When orthorhombic MgAlCrS$_4$ [Imma] is calculated with r²SCAN, the total spin moment per formula unit is 0.00 μB.